First-principles data

formula  symmetry  functional  result
AgAl₄  #12  r²SCAN  unit cell volume (10 atoms) 163.0 Å³
SnGe  Imm2  LDA  volume of the conventional unit cell (16 atoms) 435.0 Å³; volume per atom 27.19 Å³